First-principles data

HSE06 predicts that CsIBr2 (R-3m) has a calculated min. direct gap of 3.12 eV.
HSE06 gives TaPtIn (F-43m, cubic) a calculated min. direct gap of 1.48 eV.
HSE06 gives CsCl-type TlBr (Pm-3m) a calculated min. direct gap of 2.46 eV. In experiments on TlBr (Pm-3m), the smallest direct gap is 3.02 eV.
r2SCAN+U gives CrSO4 (C2/c, monoclinic) a calculated min. direct gap of 2.15 eV.
HSE06 gives Cs2LiCoCl6 (P-3m1, trigonal) a calculated min. direct gap of 3.66 eV.
r2SCAN+U predicts that Ni3MnO4 (I4/mmm, tetragonal) has a calculated min. direct gap of 1.94 eV.
HSE06 gives WMo2Se4S2 (Amm2, orthorhombic) a calculated min. direct gap of 1.94 eV.
r²SCAN predicts that SrOsOF4 (C2/c) has a calculated min. direct gap of 0.89 eV.